{"compound": "C7H8N2OS", "space_group": "P21/c", "method": "r2SCAN+rVV10", "energy above the convex hull [meV/atom]": 228, "cohesive energy [eV atom⁻¹]": 4.76, "theoretical density [g/cc]": 1.51}
{"compound": "Bi₂O₃ (bismuth oxide)", "space_group": "Pm", "method": "r2SCAN meta-GGA", "energy above the convex hull [meV/atom]": 111, "cohesive energy [eV atom⁻¹]": 3.79, "theoretical density [g/cc]": 8.90, "formation energy with SOC [eV atom⁻¹]": -0.999, "experiment": "Bi2O3 (P21/c): cohesive energy 1735.6 kJ/mol (298 K, enthalpy of atomisation at 298.15 K), formation enthalpy -135.5 kcal/mol; Bi2O3 (monoclinic, P21/c): density 9200 kg/m³"}